According to SOGGA, vanadium molybdenum telluride (V2MoTe6) [C2/m] (uniaxially strained by -1.5% along [010]) (remark: doubtful) has an average DOS within approximately ±0.2 eV of the Fermi level of 0.462 states/eV per atom.

According to SOGGA, the Fe-Pt-Zn compound FePt2Zn [P4/mmm] has an average DOS within approximately ±0.2 eV of the Fermi level of 0.469 states/eV per atom, a Fermi-surface average of vF of 5.674 10⁵ m/s, a DOS spin polarization near EF of -37.28 %, a maximum atom-resolved spin moment of 2.958 μ_B and a mL (most magnetic element) of 0.065 μ_B.